Computed values

Task: estimate the r²SCAN result for MnPt3Zn (C2/c).
Answer: field gradient Vzz (Mn) -2.79 ×10²¹ V/m², field gradient's asymmetry (Mn) 0.20, quadrupole coupling size (Mn) 22.3 MHz, highest NQR line (Mn) 6.64 MHz, field gradient Vzz (Zn) -2.63 ×10²¹ V/m² and field gradient's asymmetry (Zn) 0.07

Q: What does r²SCAN+rVV10 give for NaLi2BiBr6 (R3)?
A: The mean electron mass is 1.10 m_e.

Q: What does r²SCAN+U give for triclinic NiO$_2$Se (#1) (at 600 K)?
A: The cubic forces at classical thermal displacements percent of harmonic is 26, the four phonon percent of heat carrying phonons scattering is 19 and the tunnelling percent of conductivity is 17.

Q: What does r²SCAN give for Ca2Rh2AsP (Pmc21)?
A: The states at the Fermi level per eV per atom of its element (Ca 3d) is 0.28, the states at the Fermi level per eV per atom of its element (Rh 4d) is 0.81, the states at the Fermi level per eV per atom of its element (As 4s) is 0.036, the states at the Fermi level per eV per atom of its element (As 4p) is 0.68 and the states at the Fermi level per eV per atom of its element (P 3p) is 0.67.